Calculated properties

According to HSE06, AgTl3H4 (Imm2, no. 44) has a unit cell volume (Z = 2) of 294.5 Å³ and a volume per atom of 18.41 Å³.
At the r²SCAN level, Ca2BaSe2S (Imm2, no. 44) shows a unit cell volume (Z = 2) of 345.1 Å³.
At the PBEsol level, Si4GeC3 (P-43m) shows a unit cell volume of 100.7 Å³ and a number of atoms in the cell of 8.
At the r2SCAN+D4 level, Nb2O7Te (P212121, no. 19) shows a unit cell volume of 538.0 Å³ and a number of formula units Z of 4.
According to PBE, NaLi2Ga3S3Se3 (P31m) has a unit cell volume of 230.6 Å³ and a number of formula units Z of 1.
At the SevenNet-0 (machine-learned potential) level, CaCN2 (calcium cyanamide) (R-3m, no. 166) shows a unit cell volume (hexagonal axes) of 178.3 Å³, a number of atoms in the cell of 12 and a volume per atom of 14.86 Å³.
According to r²SCAN, corundum-type vanadium sesquioxide has a unit cell volume (hexagonal axes) of 297.6 Å³ and a number of atoms in the cell of 30.
At the MACE-MPA-0 (machine-learned potential) level, Pb3ZnSnS5 (R3m) shows a unit cell volume (hexagonal axes, 30 atoms) of 760.7 Å³ and a volume per atom of 25.36 Å³.
According to PBEsol, TiAl (titanium aluminide) (P-6m2, no. 187) has a unit cell volume of 32.38 Å³ and a number of atoms in the cell of 2.
According to HSE06, Sn2Si2Ge (R3m) has a unit cell volume (hexagonal axes) of 786.6 Å³ and a number of formula units Z of 6.
At the EAM (force field) level, Au (gold) (C2/m, no. 12) shows a unit cell volume (6 atoms) of 102.1 Å³ and a volume per atom of 17.02 Å³.
At the PBEsol level, Mg2SiGeO6 (P1) shows a unit cell volume of 101.1 Å³ and a number of atoms in the cell of 10.
At the r²SCAN level, LaCa6Sr5 (Immm, no. 71) shows a unit cell volume of 1152 Å³, a number of formula units Z of 2 and a volume per atom of 48.01 Å³.
At the HSE06 level, CoRhAs2 (Pmn21) shows a unit cell volume of 113.2 Å³ and a number of formula units Z of 2.
At the PET-OMat-S (machine-learned potential) level, MgCaSrSe3 (C2/c, no. 15) shows a unit cell volume (Z = 4) of 631.2 Å³.
At the LDA level, MoWO6 (I4/mmm, no. 139) shows a unit cell volume (32 atoms) of 430.5 Å³.
According to r2SCAN+D4, CuCdGaS3 (Cm) has a unit cell volume (Z = 4) of 490.2 Å³.
At the r²SCAN level, W2ReSi6 (Fmmm) shows a unit cell volume of 478.1 Å³ and a number of formula units Z of 4.
At the TM level, Sn3La6O2 (I4/mmm, no. 139) shows a unit cell volume (22 atoms) of 627.5 Å³.
At the PBE level, Hf2AlCuO6 (R3, no. 146) shows a unit cell volume (hexagonal axes, Z = 3) of 338.5 Å³ and a volume per atom of 11.28 Å³.
At the r²SCAN level, InAu3 (I4/mmm, no. 139) shows a unit cell volume of 147.4 Å³ and a number of formula units Z of 2.
According to PET-MAD-S 1.6+D3(BJ) (machine-learned potential), IrHfLiGe (F-43m, no. 216) has a unit cell volume (16 atoms) of 240.0 Å³.
According to HSE06, L12 CdPt3 has a unit cell volume of 63.80 Å³, a number of atoms in the cell of 4 and a volume per atom of 15.95 Å³.
According to PBEsol, Hf2MgO5 (Cmcm, no. 63) has a unit cell volume of 418.1 Å³ and a number of atoms in the cell of 32.